DFT results

formula & space group & theory & electron effective mass [m₀] \\
\hline
monoclinic Al$_2$MnS$_2$Se$_2$ & C2 & r2SCAN meta-GGA & 2.30 \\
trigonal MnO$_6$TaV & P-31c & r2SCAN+U & 5.80 \\